First-principles data

[PET-OMAD-S+D3(BJ) (machine-learned potential)] Sn3Se5S (R3), sheet, 2 layers: cleavage energy = 0.61 J/m2
[vdW-DF-cx] Bi2YSbS6 (Cm, No. 8), sheet, thickness of 2 layers: cleavage energy = 0.34 J/m2
[r2SCAN+rVV10] MoWTe4 (Cm, No. 8), sheet, thickness of 3 layers: cleavage energy = 0.36 J/m2
[rev-vdW-DF2] BN (P-6m2, No. 187), sheet, thickness of 3 layers: cleavage energy = 0.40 J/m2
[r2SCAN+D3(BJ)-ATM] TiGePTe2 (R3m, No. 160), sheet, thickness of 2 layers: cleavage energy = 0.35 J/m2
[PBE+D3(BJ)] BiSbSTe2 (R3m, No. 160), sheet, thickness of 2 layers: cleavage energy = 0.53 J/m2
[PBE+D3(BJ)] α-SnO, sheet, 1-layer-thick film: cleavage energy = 0.55 J/m2
[LDA] SnTiSe4 (P21/m, No. 11), sheet, thickness of 2 layers: cleavage energy = 0.26 J/m2
[LDA] β-GaS, sheet, thickness of 2 layers: cleavage energy = 0.17 J/m2
[PBE+D3(BJ)] Bi2Sb4Te9 (C2/m, No. 12), sheet, thickness of 2 layers: cleavage energy = 0.46 J/m2
[PBE+D3(BJ)] Sn5CdO6 (Pm, No. 6), sheet, 1-layer-thick film: cleavage energy = 0.58 J/m2
[PBE+D3(BJ)] Sn2GeSe6 (P-31m), sheet, 1 layer: cleavage energy = 0.36 J/m2
[PBE+D3(BJ)] BiSbS3 (R3m, No. 160), sheet, thickness of 2 layers: cleavage energy = 0.36 J/m2
[rev-vdW-DF2] WHfSe4 (Cm), sheet, 2 layers: cleavage energy = 0.38 J/m2
[PBE+D3(BJ)] SnPtS2Se2 (Pm), sheet, 2 layers: cleavage energy = 0.49 J/m2
[PBE+D3(BJ)] ZrPbS2F2 (P4mm, No. 99), sheet, thickness of 2 layers (remark: doubtful): cleavage energy = 1.05 J/m2
[PBE+D3(BJ)] In2GaSe3 (Cm), sheet, 2 layers: cleavage energy = 0.31 J/m2
[rev-vdW-DF2] BAs (P63/mmc), sheet, 3 layers: cleavage energy = 0.36 J/m2
[PBE+D3(BJ)] 12R-PbI2, sheet, thickness of 2 layers: cleavage energy = 0.21 J/m2
[PBE+D3(BJ)] 4H-SnS2 (P63mc, No. 186), sheet, thickness of 2 layers: cleavage energy = 0.33 J/m2
[rev-vdW-DF2] SnSb2Te4 (R-3m, No. 166), sheet, thickness of 2 layers: cleavage energy = 0.37 J/m2
[r2SCAN+D3(BJ)] ZrHfS3Te (Cm, No. 8), sheet, 1-layer-thick film: cleavage energy = 0.30 J/m2
[PBE+D3(BJ)] WSSe (P-3m1), sheet, 2 layers: cleavage energy = 0.59 J/m2
[r2SCAN+rVV10] MoWO6 (Pmn21, No. 31), sheet, thickness of 2 layers (remark: doubtful: it includes the strain energy of another functional's geometry): cleavage energy = 0.45 J/m2
[vdW-DF-C09] YOI (P4/nmm, No. 129), sheet, 1-layer-thick film: cleavage energy = 0.34 J/m2
[rVV10] GaInSe2 (Cm, No. 8), sheet, thickness of 2 layers: cleavage energy = 0.45 J/m2
[PBE+D3(BJ)] 24H-CdI2, sheet, thickness of 2 layers: cleavage energy = 0.22 J/m2
[r2SCAN+D3(BJ)] Hf3Se5S (P31m, No. 157), sheet, thickness of 2 layers: cleavage energy = 0.34 J/m2
[MACE-MPA-0+D3(BJ) (machine-learned potential)] β-GaSe (P63/mmc, No. 194), sheet, thickness of 3 layers: cleavage energy = 0.34 J/m2
[PBE+D3(BJ)] SnPtS4 (C2/m), sheet, 3 layers: cleavage energy = 0.40 J/m2
[rev-vdW-DF2] Ge2PBr (Pmn21), sheet, 2 layers: cleavage energy = 0.28 J/m2
[optB88-vdW] ZnPTe3 (C2/m), sheet, 2 layers: cleavage energy = 0.32 J/m2